First-principles data

At the PET-OMat-S (machine-learned potential) level, Ni₂In₃ (No. 164) shows a unit cell volume (Z = 1) of 90.91 Å³.